First-principles data

CdBe2Se3 in Cmc21 was studied in r2SCAN+rVV10, where its energy relative to competing phases equals 19 meV atom⁻¹.

Within r²SCAN, YMg3(AsO4)(SO4)3 in P-4m2 is found to have an energy relative to competing phases of 77 meV atom⁻¹.

SmHgW2O8 in P-1 was studied in r2SCAN+rVV10, where its energy relative to competing phases equals 36 meV atom⁻¹.

Within r²SCAN, Al$_{2}$Si$_{34}$C$_{35}$O in Pmm2 is found to have an energy relative to competing phases of 25 meV atom⁻¹ and a cohesion energy of 6.39 eV atom⁻¹.

BiCr$_{2}$O$_{5}$ in P2$_{1}$/c was studied in r²SCAN (remark: with spin-orbit coupling), where its energy relative to competing phases equals 32 meV atom⁻¹.

AgInO(AsO$_{4}$) in P-1 was studied in r²SCAN, where its energy relative to competing phases equals 72 meV atom⁻¹ and its cohesion energy equals 3.97 eV atom⁻¹.

Within r2SCAN+rVV10, CdZn$_{2}$TeSe$_{2}$ in Cc is found to have an energy relative to competing phases of 51 meV atom⁻¹ and a cohesion energy of 2.77 eV atom⁻¹.

HgMnTe$_{3}$O$_{12}$ in P2/c was studied in r2SCAN+U, where its energy relative to competing phases equals 37 meV atom⁻¹.

Within r2SCAN+rVV10, BiSnGeO$_{5}$ in P1 is found to have an energy relative to competing phases of 98 meV atom⁻¹ and a cohesion energy of 4.68 eV atom⁻¹.